DFT results

Formula, Symmetry, Theory, Result
Au5Rh, No. 8, r²SCAN, 4d-projected electron count per Rh site in the occupied bands 8.4; occupied Rh 4d band center relative to the Fermi level -1.88 eV; 5d-projected electron count per Au site in the occupied bands 9.7; occupied Au 5d band center relative to the Fermi level -4.26 eV
PdGaSn, Pnma, r²SCAN, 5s-projected electron count per Sn site in the occupied bands 1.4; occupied Sn 5s band center relative to the Fermi level -7.20 eV; 5p-projected electron count per Sn site in the occupied bands 2.5; occupied Sn 5p band center relative to the Fermi level -3.01 eV
Sr3Ge2B6O16, No. 2, r²SCAN, 2p-projected electron count per O site in the occupied bands 5.0; VBM-referenced center of mass of the occupied O 2p partial DOS -2.81 eV
Ti6RhS12, No. 12, r²SCAN, 4d-projected electron count per Rh site in the occupied bands 7.9; occupied Rh 4d band center relative to the Fermi level -3.00 eV; 3d-projected electron count per Ti site in the occupied bands 2.7; occupied Ti 3d band center relative to the Fermi level -3.43 eV; 3p-projected electron count per S site in the occupied bands 4.5; occupied S 3p band center relative to the Fermi level -3.65 eV